Compound & Symmetry & Theory & Volume of the conventional unit cell (Z = 2) [Å³] & Volume per atom [Å³] \\
\hline
W4Nb3Mo & Cm & SevenNet-l3i5 (machine-learned potential) & 268.5 & 16.78 \\